Calculated properties

compound  symmetry  theory  mean free path of electrons at 300 K [nm]
cubic Y3ZnCl3  Pm-3m, #221  phonons alone in PBEsol, at 300 K  29.0
La2CCl  R-3m  phonons alone in PBEsol, at 300 K  6.0
D019 WIr3  -  phonons alone in PBEsol, at 300 K  7.4
cubic La3Al  Pm-3m, #221  phonons alone in PBEsol, at 300 K  1.5
rock salt LuSe  Fm-3m, #225  phonons alone in PBEsol, at 300 K  3.1
LiNi2Al3  P-3m1  phonons alone in PBEsol, at 300 K  19.2
cubic LuRh3  Pm-3m, #221  phonons alone in PBEsol, at 300 K  5.7
cubic HfMoTc2  Fm-3m, #225  phonons alone in PBEsol, at 300 K  21.9
L11 PtCu  R-3m, #166  phonons alone in PBEsol, at 300 K  28.2
tetragonal RbRhAs  P4/nmm, #129  phonons alone in PBEsol, at 300 K  8.1
cubic ordered Zr0.75Ti0.25N  Pm-3m, #221  phonons alone in PBEsol, at 300 K  4.1
tetragonal ordered K0.5Li0.5Bi  P4/mmm, #123  phonons alone in PBEsol, at 300 K  5.2
PdPtBi2  P-3m1  phonons alone in PBEsol, at 300 K  9.0
ScCoGeH  P4/nmm  phonons alone in PBEsol, at 300 K  5.6
hexagonal KSr2Cu2I2  P-6m2, #187  phonons alone in PBEsol, at 300 K  11.2
hexagonal Ni2SbTe  P-6m2, #187  phonons alone in PBEsol, at 300 K  8.0
tetragonal KTi2Bi2H  P4/mmm, #123  phonons alone in PBEsol, at 300 K  7.7
hexagonal ThIrGe  P-62m, #189  phonons alone in PBEsol, at 300 K  11.9
cubic Li2PdGa  F-43m, #216  phonons alone in PBEsol, at 300 K  10.2
tetragonal Ca4Cd3H  I-4m2, #119  phonons alone in PBEsol, at 300 K  8.4
tetragonal Zn2AlSiP4  I-42m, #121  phonons alone in PBEsol, at 300 K  5.8
tetragonal SrLaO2  P4/nmm, #129  phonons alone in PBEsol, at 300 K  8.7
tetragonal Sc2Os  I4/mmm, #139  phonons alone in PBEsol, at 300 K  18.2
tetragonal NaPd4InSi  P4/mmm, #123  phonons alone in PBEsol, at 300 K  24.2
SrLuS2  R-3m  phonons alone in PBEsol, at 300 K  9.5
trigonal Li4TiB4  P-3m1, #164  phonons alone in PBEsol, at 300 K  14.7
orthorhombic TiTa2B4  Immm, #71  phonons alone in PBEsol, at 300 K  20.8
Zr5Pb3Se  P63/mcm  phonons alone in PBEsol, at 300 K  7.2
tetragonal Ni5Be2H2  I4/mmm, #139  phonons alone in PBEsol, at 300 K  18.3
tetragonal LiNi2Al4  P4/mmm, #123  phonons alone in PBEsol, at 300 K  15.5
Zr3In  I4/mmm  phonons alone in r2SCAN, at 300 K  3.7
hexagonal ordered Hf0.5Zr0.5N  P6_3/mmc, #194  phonons alone in PBEsol, at 300 K  23.3